First-principles data

Compound & Symmetry & Functional & Remark & Total magnetic moment [μB/formula unit] \\
\hline
2H-tungsten diselenide & - & r²SCAN+D4 & - & 0.00 \\
Al$_4$Be$_2$Rh & Cmcm, No. 63 & DFT (r2SCAN) & - & 0.00 \\
Ir$_2$OsCo$_3$ & P$\bar{6}$2m, No. 189 & DFT (r2SCAN) & - & 0.00 \\
Hg$_2$Rh$_4$Mg$_5$ & I4/mmm, No. 139 & DFT (r2SCAN) & - & 0.00 \\
ZnCdBaP$_2$ & P3m1, No. 156 & DFT (r2SCAN) & - & 0.00 \\
Ti3SnN & Pm-3m & DFT (r2SCAN) & - & 2.9 \\
orthorhombic perovskite VNaF$_3$ & - & r²SCAN+U & - & 0.00 \\
Ge2MnSe4 & R-3m & rVV10 & other calculations of this phase find no net moment & 3.05 \\
Co$_3$Ti$_2$Y & P4/mmm, No. 123 & DFT (r2SCAN) & - & 2.19 \\
thulium cobaltite & Pnma, No. 62 & r²SCAN+U & 4f moments left out & 0.00 \\
Co2Ni & P-3m1 & WC & - & 3.86 \\
VWO$_4$ & P$\bar{4}$2$_1$m, No. 113 & rVV10+U & other calculations of this phase find no net moment & 1.00 \\
Bi2GeO5 & Cmc21 & hybrid DFT (HSE06) & - & 0.00 \\
WVCl$_6$ & P2/m, No. 10 & r²SCAN+U+rVV10 & - & 0.00 \\
Sc5ZrC4 & C2/m & DFT (r2SCAN) & the magnetic order is undecided & 1.0 \\
Cs2Pt3Se4 & Fmmm & r²SCAN+rVV10 & - & 0.00 \\
Ru$_2$Tm$_3$Ge$_3$ & Cmcm, No. 63 & DFT (r2SCAN) & 4f moments left out & 0.00 \\
potassium hydrogen difluoride & Pnnm, No. 58 & hybrid DFT (HSE06) & - & 0.00 \\
Co$_5$Rh & P4/mmm, No. 123 & r²SCAN+rVV10 & another spin order may be lower & 10.23 \\
Au$_3$LaSr & Cmcm, No. 63 & DFT (r2SCAN) & - & 0.00 \\
Sr2ZnUS5 & Cmc21 & DFT (r2SCAN) & - & 0.00 \\
Ba15SrHf4Ti12O48 & R3m & hybrid DFT (HSE06) & - & 0.00 \\
Al$_2$Ti & P6/mmm, No. 191 & DFT (r2SCAN) & - & 0.00 \\
TiNiPr$_2$O$_6$ & Fm$\bar{3}$m, No. 225 & DFT (PBEsol) & doubtful; another spin order may be lower & 4.37 \\
titanium silicon carbide MAX phase & - & vdW-DF-cx & - & 0.00 \\
AlCo$_6$Ni & P4/mmm, No. 123 & PBEsol+SOC & another spin order may be lower & 9.34 \\
RuMg & P4/mmm, No. 123 & DFT (r2SCAN) & the magnetic order is undecided & 0.00 \\
Os2Pt & P-3m1 & DFT (r2SCAN) & - & 0.00 \\
InZnTi$_3$ & C2/m, No. 12 & DFT (r2SCAN) & - & 0.00 \\
NiCu3 & Pm-3m & DFT (r2SCAN) & - & 0.00 \\
TbMgCu & P-62m & DFT (PBE) & 4f moments left out & 0.00 \\
Al$_6$Zn$_8$Cu$_3$Y$_2$ & R$\bar{3}$m, No. 166 & DFT (r2SCAN) & - & 0.00 \\